First-principles data

* Li2Sr2MoN4 [P-1, no. 2], gap: HSE06, wavelength: 589, thickness: 500: PBEsol with independent particles and HSE06's gap spread of the absorption onset energy E_onset between polarisations 0.44 eV, optical absorption coefficient α at 589 nm 0.00 per μm, theoretical maximum solar cell efficiency for a film 500 nm thick 6.3 %, electronic contribution to the relative permittivity at the independent-particle level 4.94
* K2TlAsS3 [P2_13, no. 198], gap: HSE06, wavelength: 589, thickness: 500: r²SCAN+rVV10 with independent particles and HSE06's gap spread of the absorption onset energy E_onset between polarisations 0.00 eV, optical absorption coefficient α at 589 nm 0.00 per μm
* Ge2AsS2 [C2/m, no. 12]: r²SCAN+D4 with independent particles and HSE06's gap spread of the absorption onset energy E_onset between polarisations 0.67 eV
* Na2(BF4)(BH4) [P1], gap: G0W0, wavelength: 157, thickness: 500: r²SCAN with independent particles and G0W0's gap spread of the absorption onset energy E_onset between polarisations 0.54 eV, optical absorption coefficient α at 157 nm 0.00 per μm, electronic contribution to the relative permittivity at the independent-particle level 1.87, Abbe number 106.6
* WOCl4 [P4, no. 75]: r²SCAN+D4 with independent particles and HSE06's gap spread of the absorption onset energy E_onset between polarisations 0.93 eV
* Cs2Se2 [Pbam, no. 55], gap: HSE06, wavelength: 480, thickness: 500: r²SCAN+rVV10 with independent particles and HSE06's gap spread of the absorption onset energy E_onset between polarisations 0.09 eV, optical absorption coefficient α at 480 nm 0.59 per μm, theoretical maximum solar cell efficiency for a film 500 nm thick 8.9 %, electronic contribution to the relative permittivity at the independent-particle level 4.30
* Li3Au2I5 [C222_1, no. 20], gap: HSE06, wavelength: 589, thickness: 500: r²SCAN+rVV10 with independent particles and HSE06's gap spread of the absorption onset energy E_onset between polarisations 0.24 eV, optical absorption coefficient α at 589 nm 0.00 per μm, theoretical maximum solar cell efficiency for a film 500 nm thick 0.6 %, electronic contribution to the relative permittivity at the independent-particle level 4.20, Abbe number 17.9
* Hg3SiF6 [C2/m, no. 12]: r²SCAN with independent particles and HSE06's gap spread of the absorption onset energy E_onset between polarisations 0.46 eV
* NbOBr2 [P-1, no. 2]: r²SCAN+D4 with independent particles and HSE06's gap spread of the absorption onset energy E_onset between polarisations 1.39 eV
* NaGe2N3 [Imm2], gap: HSE06, wavelength: 589, thickness: 500: r²SCAN with independent particles and HSE06's gap spread of the absorption onset energy E_onset between polarisations 1.41 eV, optical absorption coefficient α at 589 nm 0.00 per μm, theoretical maximum solar cell efficiency for a film 500 nm thick 5.6 %, electronic contribution to the relative permittivity at the independent-particle level 4.49
* BaWO2F4 [Cm, no. 8], gap: HSE06, wavelength: 589, thickness: 500: r²SCAN with independent particles and HSE06's gap spread of the absorption onset energy E_onset between polarisations 0.31 eV, optical absorption coefficient α at 589 nm 0.00 per μm, theoretical maximum solar cell efficiency for a film 500 nm thick 0.0 %, electronic contribution to the relative permittivity at the independent-particle level 2.96, Abbe number 45.2